Calculated properties

Crystal; Symmetry; Method; Result
Rb2WS4; Pnma; r2SCAN+rVV10; "rms displacement of S along the a axis at 298 K 0.158 Å; rms displacement u_rms of S along [010] at T = 298 K 0.166 Å; S c-axis RMS displacement at 298 K 0.174 Å"
MgHgCd2S4; I-42m; r2SCAN+rVV10; "Mg c-axis RMS displacement at 298 K 0.121 Å; root-mean-square displacement of magnesium perpendicular to the c axis at 298 K 0.124 Å; Hg c-axis RMS displacement at 298 K 0.163 Å; root-mean-square displacement of mercury perpendicular to the c axis at 298 K 0.161 Å; Cd c-axis RMS displacement at 298 K 0.135 Å; root-mean-square displacement of cadmium perpendicular to the c axis at 298 K 0.136 Å"
YPaSe4; C2/m; r2SCAN+rVV10; "rms displacement of Se along the a axis at 298 K 0.114 Å; rms displacement u_rms of Se along [010] at T = 298 K 0.106 Å; Se c-axis RMS displacement at 298 K 0.112 Å"
RuAsP; Pmn21; r2SCAN; "rms displacement of Ru along the a axis at 298 K 0.048 Å; rms displacement u_rms of Ru along [010] at T = 298 K 0.051 Å; Ru c-axis RMS displacement at 298 K 0.049 Å; rms displacement of As along the a axis at 298 K 0.063 Å; rms displacement u_rms of As along [010] at T = 298 K 0.054 Å; As c-axis RMS displacement at 298 K 0.056 Å"
AgFe(SeO4)2; C2/m; r2SCAN+U; "rms displacement u_rms of Se along [010] at T = 298 K 0.080 Å; Se c-axis RMS displacement at 298 K 0.094 Å; rms displacement of O along the a axis at 298 K 0.136 Å; rms displacement u_rms of O along [010] at T = 298 K 0.133 Å; O c-axis RMS displacement at 298 K 0.125 Å"
Li2BeSiTe4; I-4; r2SCAN+rVV10; "Li c-axis RMS displacement at 298 K 0.184 Å; root-mean-square displacement of lithium perpendicular to the c axis at 298 K 0.154 Å; Be c-axis RMS displacement at 298 K 0.125 Å; root-mean-square displacement of beryllium perpendicular to the c axis at 298 K 0.128 Å; Si c-axis RMS displacement at 298 K 0.108 Å; root-mean-square displacement of silicon perpendicular to the c axis at 298 K 0.111 Å"
MnHfSnO6; P42nm; r2SCAN+U; "O c-axis RMS displacement at 298 K 0.064 Å; root-mean-square displacement of oxygen perpendicular to the c axis at 298 K 0.076 Å"
Ge2P2S6; P21/c; r2SCAN; "rms displacement of S along the a axis at 298 K 0.124 Å; rms displacement u_rms of S along [010] at T = 298 K 0.144 Å; S c-axis RMS displacement at 298 K 0.134 Å"
Mn2GaGe; I4mm; r2SCAN; "Mn c-axis RMS displacement at 298 K 0.083 Å; root-mean-square displacement of manganese perpendicular to the c axis at 298 K 0.079 Å; Ga c-axis RMS displacement at 298 K 0.082 Å; root-mean-square displacement of gallium perpendicular to the c axis at 298 K 0.090 Å; Ge c-axis RMS displacement at 298 K 0.076 Å; root-mean-square displacement of germanium perpendicular to the c axis at 298 K 0.090 Å"
Na6PbO5; I4mm; r2SCAN; "Na c-axis RMS displacement at 298 K 0.114 Å; root-mean-square displacement of sodium perpendicular to the c axis at 298 K 0.109 Å; Pb c-axis RMS displacement at 298 K 0.077 Å; root-mean-square displacement of lead perpendicular to the c axis at 298 K 0.069 Å; O c-axis RMS displacement at 298 K 0.104 Å; root-mean-square displacement of oxygen perpendicular to the c axis at 298 K 0.099 Å"
C4H8MnN2O6; C2/c; r2SCAN+U+rVV10; "rms displacement of Mn along the a axis at 298 K 0.153 Å; rms displacement u_rms of Mn along [010] at T = 298 K 0.115 Å; Mn c-axis RMS displacement at 298 K 0.132 Å; rms displacement of C along the a axis at 298 K 0.185 Å; rms displacement u_rms of C along [010] at T = 298 K 0.138 Å; C c-axis RMS displacement at 298 K 0.172 Å"
MgTe2O5; Pbcn; r2SCAN; "rms displacement of Mg along the a axis at 298 K 0.089 Å; rms displacement u_rms of Mg along [010] at T = 298 K 0.086 Å; Mg c-axis RMS displacement at 298 K 0.084 Å; rms displacement of Te along the a axis at 298 K 0.075 Å; rms displacement u_rms of Te along [010] at T = 298 K 0.079 Å; Te c-axis RMS displacement at 298 K 0.086 Å"
VGe2; P6222; r2SCAN; "V c-axis RMS displacement at 298 K 0.062 Å; root-mean-square displacement of vanadium perpendicular to the c axis at 298 K 0.062 Å; Ge c-axis RMS displacement at 298 K 0.064 Å; root-mean-square displacement of germanium perpendicular to the c axis at 298 K 0.071 Å"
Mg14CoFeO16; P4/mmm; r2SCAN+U; "O c-axis RMS displacement at 298 K 0.064 Å; root-mean-square displacement of oxygen perpendicular to the c axis at 298 K 0.064 Å"
K2NaAlAs2; Ibam; r2SCAN+rVV10; "rms displacement of Al along the a axis at 298 K 0.103 Å; rms displacement u_rms of Al along [010] at T = 298 K 0.107 Å; Al c-axis RMS displacement at 298 K 0.098 Å; rms displacement of As along the a axis at 298 K 0.108 Å; rms displacement u_rms of As along [010] at T = 298 K 0.114 Å; As c-axis RMS displacement at 298 K 0.099 Å"
KNaPrTaO5; P4/nmm; r2SCAN; "Ta c-axis RMS displacement at 298 K 0.066 Å; root-mean-square displacement of tantalum perpendicular to the c axis at 298 K 0.069 Å; O c-axis RMS displacement at 298 K 0.109 Å; root-mean-square displacement of oxygen perpendicular to the c axis at 298 K 0.091 Å"